First-principles data

- TiNb2CN2 in P-3m1: WC D(E) averaged from about 0.2 eV below to about 0.2 eV above E$_{F}$ 0.435 states/eV per atom
- tetragonal CaCoNiSi$_{2}$(101) surface in I$\bar{4}$m2, terminated by Ca over Co: r2SCAN work function Φ 2.35 eV
- triclinic ZnGa$_{3}$ON$_{3}$ in P1, sulfur substituting for nitrogen ($\mathrm{S_{N}}$), 1a site (0.15, 0.33, 0.44), in equilibrium with the host's decomposition products: r²SCAN with HSE06 band edges (remark: further charges may be stable) midgap formation energy 1.19 eV
- Fe2NiB2 in P4/mbm: r2SCAN (remark: doubtful; without LO-TO splitting) maximum zone-center phonon frequency (no LO-TO splitting) 746 cm⁻¹
- Zr2FePdBi2 in I-42d: r2SCAN computed energy band gap 0.78 eV
- antifluorite Mg$_{2}$Ge(331) surface, terminated by Mg over Ge: r2SCAN surface relaxation Δz of the outer Mg atoms (relative to the slab center, outward positive) -0.13 Å
- tetragonal MnPdGa$_{2}$ in P4/mmm: PBEsol (remark: not the ground state) a 2.780 Å, cell parameter along the c axis 6.973 Å, density 9.271 g cm⁻³, mean nearest-neighbour (NN) spacing 2.604 Å
- orthorhombic BaYGa$_{3}$O$_{7}$ in Cmm2: r2SCAN E$_{hull}$ 34 meV atom⁻¹, cohesive energy per atom 5.54 eV atom⁻¹, density 5.27 g cm⁻³
- amorphous Zr53Sr47 oxynitride with 17% N: r²SCAN+rVV10 (remark: a learned potential made the glass) density 4.792 g cm⁻³, Young's modulus (Y) 78.929 GPa, ⟨CN_cation⟩ 5.779, mean bond length 2.335 Å, formation energy per atom -3.080 eV atom⁻¹
- tetragonal Ba$_{2}$CuS$_{2}$Br$_{2}$ in I4/mmm: r2SCAN ΔE (1st peak − 1st inflection point) 0.8 eV
- tetragonal Ti$_{2}$Mn in I4/mmm: r2SCAN magnetic moment 0.38 μ_B/atom
- GaSe/HfS$_{3}$ bilayer: r²SCAN+rVV10 with HSE06 band edges conduction band lineup (GaSe measured from HfS$_{3}$) 1.26 eV